First-principles data

Zr3HfO8 (Pmm2) was studied in DFT (PBEsol), where its unit cell volume (12 atoms) equals 132.2 Å³ and its volume per atom equals 11.02 Å³.